First-principles data

Crystal & Space group & System & Method & Result \\
\hline
(001) NdNi2Si2 surface & I4/mmm & outermost layer half a plane of Nd, subsurface Si & r²SCAN & surface energy per unit area 1.72 J/m2 \\
(0001) Sc8C4N surface & R-3m & outermost layer 3 Sc, subsurface Sc & r²SCAN & E_vac − E_F 4.20 eV \\
Sr4Zn & Pm-3m & - & DFT-LDA & formation energy from the elements 0.02 eV per atom \\
NbCoNiAl & F-43m & - & r²SCAN & mean atomic volume 13.2 Å³/atom \\